Calculated properties

rhombohedral magnesium ferrite [R-3m, #166] by DFT (r2SCAN) => E(trial's own order) − E(lowest order found, collinear or not) 22.6 meV per magnetic atom, frozen-geometry noncollinear (NCL) energy gain 28.2 meV per magnetic atom, ∠(S$_{i}$, S$_{j}$) for the closest spins that are neither parallel nor antiparallel 120 deg, noncollinear stabilization energy relative to the most stable collinear configuration 22.6 meV per magnetic atom, energy gain of noncoplanar order over the lowest coplanar or collinear state 0.0 meV per magnetic atom, stabilization energy of the lowest collinear or noncollinear state relative to the ferromagnet 288 meV per magnetic atom
Cu6HfO8 [Fm-3m] by r2SCAN+U => E(trial's own order) − E(lowest order found, collinear or not) 0.0 meV per magnetic atom, frozen-geometry noncollinear (NCL) energy gain 1.5 meV per magnetic atom, noncollinear stabilization energy relative to the most stable collinear configuration 0.0 meV per magnetic atom, energy gain of noncoplanar order over the lowest coplanar or collinear state 0.0 meV per magnetic atom, stabilization energy of the lowest collinear or noncollinear state relative to the ferromagnet 52 meV per magnetic atom, magnetisation with non-collinear order allowed 0.00 T